1. YAl (No. 63): HSE03 (remark: doubtful: it relaxed to a cell whose proportions differ from the given one's by over 8%) lowest zone-centre optic mode frequency (negative when imaginary) 125.1 cm-1
2. B$_4$N$_2$PAs (No. 156), pressure: 12 GPa: PET-OMat-S (machine-learned potential) lowest zone-centre optic mode frequency (negative when imaginary) 129.4 cm-1